First-principles data

crystal, space group, method, remark, result
Au₃Sc, No. 139, r2SCAN, -, magnetic moment per formula unit 0.00 μB
Co₇Zr, No. 187, r2SCAN, another spin order may be lower, magnetic moment 9.77 μB/formula unit